Computed values

According to DFT-PBEsol, Fe1 Ni1 Se4 [P2₁/c, no. 14] has a magnetic moment per formula unit of 0.05 μB.

At the SCAN level, Pb3 Y5 [P6₃/mcm, no. 193] shows a magnetic moment per formula unit of 0.00 μB.

According to r²SCAN+rVV10, Cd7ZnTe8 [F-43m] has a magnetic moment per formula unit of 0.00 μB.

At the DFT-HSE06 level, Ge1 O5 Y2 [C2/c, no. 15] shows a magnetic moment per formula unit of 0.00 μB.

According to DFT-HSE06, zircon-type CeSiO₄ has a magnetic moment per formula unit of 0.00 μB.

According to DFT-PBEsol, TaV2C3 [P-62c] (remark: another spin order may be lower) has a magnetic moment per formula unit of 1.54 μB.

At the r²SCAN+rVV10 level, Pd1 Pt1 S2 [Pmmm, no. 47] shows a magnetic moment per formula unit of 0.00 μB.

According to r²SCANh, cubic Li₂S has a magnetic moment per formula unit of 0.00 μB.

At the r²SCAN+D4 level, Ge1 S2 [P4̄c2, no. 116] shows a magnetic moment per formula unit of 0.00 μB.

According to DFT-r2SCAN, Ag2FeGeSe4 [Pmn21] has a magnetic moment per formula unit of 0.00 μB.

According to DFT-r2SCAN, K1 Na1 P4 Pd2 [P1̄, no. 2] has a magnetic moment per formula unit of 0.00 μB.

According to GAM, Ga5 Ru1 U1 [P4/mmm, no. 123] (remark: not the ground state) has a magnetic moment per formula unit of 2.54 μB.

According to DFT-r2SCAN, Al1 As2 Na1 Zn1 [I4̄m2, no. 119] has a magnetic moment per formula unit of 0.00 μB.

According to r²SCAN+rVV10, Li2SrGeS4 [I-42m] has a magnetic moment per formula unit of 0.00 μB.

According to DFT-r2SCAN, Pd4S [P-421c] has a magnetic moment per formula unit of 0.00 μB.

At the DFT-r2SCAN level, LaCuNb2O7 [I-4m2] shows a magnetic moment per formula unit of 0.00 μB.

At the PBEsol+SOC level, O4 Rb4 Ru1 [C2/m, no. 12] (remark: other calculations of this phase find no net moment) shows a magnetic moment per formula unit of 1.99 μB.

At the r²SCAN+rVV10 level, CrP2N5 [P-1] shows a magnetic moment per formula unit of 0.00 μB.

At the DFT-r2SCAN level, Sc3Rh5Si2 [P4/mbm] shows a magnetic moment per formula unit of 0.00 μB.

At the DFT-r2SCAN level, LaPt2Tl [Pmma] shows a magnetic moment per formula unit of 0.00 μB.

At the DFT-PBEsol level, Au3 In1 [Pmmn, no. 59] shows a magnetic moment per formula unit of 0.00 μB.

According to r²SCAN+U+rVV10, Mo1 O5 Si1 [Pnma, no. 62] has a magnetic moment per formula unit of 0.00 μB.

At the DFT-HSE06 level, Mg1 P1 Rb1 [P4/nmm, no. 129] shows a magnetic moment per formula unit of 0.00 μB.

At the DFT-PBEsol level, Ge1 Hf1 Mn2 N4 [Cm, no. 8] (remark: not the ground state) shows a magnetic moment per formula unit of 9.97 μB.